PtS (P42/mmc)
functional: r2SCAN+rVV10
volume of the unit cell (Z = 2): 73.84 Å³